Simulation summary

Q: What does r²SCAN+rVV10 give for KGdGeS4 [P21] (at 300 K)?
A: The ω at 50% κ_ph accumulation (100 nm grains) is 39 cm⁻¹ and the ω at 90% κ_ph accumulation (100 nm grains) is 128 cm⁻¹.

Q: What does r²SCAN+U give for YMnTeO6 [C2/c] (at 300 K)?
A: The ω at 50% κ_ph accumulation (100 nm grains) is 89 cm⁻¹ and the ω at 90% κ_ph accumulation (100 nm grains) is 230 cm⁻¹.

Q: What does r²SCAN+rVV10 give for In2BaSe4 [I422] (at 300 K)?
A: The ω at 50% κ_ph accumulation (100 nm grains) is 43 cm⁻¹ and the ω at 90% κ_ph accumulation (100 nm grains) is 95 cm⁻¹.

Task: estimate the r2SCAN result for ZnY2S4 [Pnma] (at 600 K).
Answer: ω at 50% κ_ph accumulation (100 nm grains) 50 cm⁻¹ and ω at 90% κ_ph accumulation (100 nm grains) 137 cm⁻¹

Q: What does r2SCAN give for Ba3(PO4)2 [R-3m] (at 300 K)?
A: The ω at 50% κ_ph accumulation (100 nm grains) is 61 cm⁻¹ and the ω at 90% κ_ph accumulation (100 nm grains) is 189 cm⁻¹.

Q: What does r2SCAN give for RuSe2 [Pa-3] (at 300 K)?
A: The ω at 50% κ_ph accumulation (100 nm grains) is 119 cm⁻¹ and the ω at 90% κ_ph accumulation (100 nm grains) is 196 cm⁻¹.

Task: estimate the r2SCAN result for Zn2CaP2 [P-3m1] (at 600 K).
Answer: ω at 50% κ_ph accumulation (100 nm grains) 74 cm⁻¹ and ω at 90% κ_ph accumulation (100 nm grains) 166 cm⁻¹

Task: estimate the r2SCAN result for RhO2H [Pmn21] (at 300 K).
Answer: ω at 50% κ_ph accumulation (100 nm grains) 164 cm⁻¹ and ω at 90% κ_ph accumulation (100 nm grains) 259 cm⁻¹